DFT results

Task: estimate the DFT-r2SCAN result for NiCo₉Cr₂ (#123).
Answer: volume 11 Å³ per atom

Task: estimate the r²SCAN+rVV10 result for ZrSeCl (Pmmn).
Answer: calculated band gap 0.0 eV

Task: estimate the DFT-PBEsol result for ZrCdN₂ (#156) (on the lattice of ZnZrN2).
Answer: elastic constant C44 -88.20 GPa

Q: What does DFT-r2SCAN give for CaPd2F11 (I4/mcm) (remark: has imaginary modes; without LO-TO splitting)?
A: The top optical phonon is 698 cm⁻¹.

Q: What does DFT-r2SCAN give for Zn₂Ru₂Y₄BC (#51) (2 + 2 superlattice)?
A: The energy of formation is -0.4 eV per atom.

Q: What does DFT-PBEsol give for chalcopyrite CuBS₂ (+0.5% uniaxial strain along [110])?
A: The lowest optical phonon at the zone centre (negative if imaginary) is 102.0 cm⁻¹, the mean electronic relative permittivity is 8.655 and the long-wavelength refractive index (mean over directions) is 2.942.

Q: What does DFT-r2SCAN give for PbBaF₆ (#148)?
A: The bulk modulus is 42 GPa.

Q: What does r²SCAN+rVV10 give for AgLaOS (001) on a ZrOS (100) substrate?
A: The work of separation is 2.02 J/m², the shortest distance across is 2.42 Å and the interface dipole is 0.75 eV.

Task: estimate the DFT-HSE06 result for K₁₀LaSi₃O₁₅N (#146).
Answer: calculated band gap 3.0 eV

Q: What does r²SCAN+rVV10 with HSE06 band edges give for a Se_Cl center in AcCl₃ (#176) (in the growth that favours it most) (remark: further charges may be stable)?
A: The formation energy with Fermi level in mid gap is 1.00 eV.

Task: estimate the r²SCAN with HSE06 band edges result for a Tm_Zn center in ZnMgSeS (#156) (in the growth that favours it most).
Answer: formation energy with Fermi level in mid gap 0.01 eV

Task: estimate the DFT-r2SCAN result for InTi₃N (#12).
Answer: absorption of a small sphere in water (400 to 700 nm) 16 μm²/μm³ and absorption of a small sphere in water (700 to 1350 nm) 5.0 μm²/μm³

Q: What does HSE12s give for SrBaF₂ (#166) (+3% biaxial strain in the (0001) plane, other dimensions held) (remark: without LO-TO splitting)?
A: The top optical phonon is 270 cm⁻¹.

Q: What does DFT-r2SCAN give for IrMn₄Mo (#216)?
A: The interband ε2 (3 eV) is 24 and the interband ε2 (5 eV) is 11.

Task: estimate the r²SCAN+D3(BJ) result for C₂₆H₁₆O₂ (#14) (+3% biaxial strain in the (010) plane).
Answer: mean electron mass 2.07 electron masses

Task: estimate the DFT-r2SCAN result for CuBSeS (I212121) (at 300 K).
Answer: lattice thermal conductivity within one 100 nm grain (a) 3.0 W/(m K), lattice thermal conductivity within one 100 nm grain (b) 3.3 W/(m K) and lattice thermal conductivity within one 100 nm grain (c) 3.2 W/(m K)

Task: estimate the r²SCAN+rVV10 result for Tl2Tb2HfSe6 (C2/m) (remark: 4f levels left out).
Answer: energy above hull 23 meV/atom, density 7.06 g/cm³ and formation energy with spin-orbit coupling -1.541 eV/atom

Task: estimate the DFT-r2SCAN result for a neutral Sc-on-Tl antisite (site 2 of 2) in ScTl2InBr6 (R3) (30-atom cell, from the pure elements) (remark: doubtful: the run may have ended in a false, metastable or unconverged electronic or spin state).
Answer: defect formation energy -0.1 eV

Task: estimate the DFT-r2SCAN result for V4CoRh4 (I4/mmm).
Answer: absorption of a small sphere in water (400 to 700 nm) 6.4 μm²/μm³ and absorption of a small sphere in water (700 to 1350 nm) 2.6 μm²/μm³

Q: What does DFT-r2SCAN give for MgAlB14 (Imma)?
A: The elastic constant (C11) is 528 GPa, the elastic constant (C12) is 47.4 GPa, the elastic constant (C13) is 98.0 GPa, the elastic constant (C22) is 479 GPa, the elastic constant (C23) is 49.1 GPa and the elastic constant (C33) is 480 GPa.

Task: estimate the DFT-HSE06 result for NiCaGe (#14).
Answer: calculated band gap 0.0 eV

Task: estimate the HSEsol result for strontiofluorite (SrF₂).
Answer: energy of formation -4.1 eV per atom
Experiment gives it a formation enthalpy of -1216.3 kJ/mol (298 K).

Q: What does DFT-r2SCAN give for Cu₃PSe₄ (#215)?
A: The interband ε2 (0.5 eV) is 21, the interband ε2 (0.75 eV) is 14, the interband ε2 (1 eV) is 6.6, the interband ε2 (1.25 eV) is 3.8, the interband ε2 (1.5 eV) is 4.1 and the interband ε2 (2 eV) is 8.4.

Task: estimate the DFT-r2SCAN result for Ni₄Ti₃Sb₄(101) (#121) (outermost layer half a layer of Sb, subsurface Ni, from the bulk band edges).
Answer: surface ionization energy 4.7 eV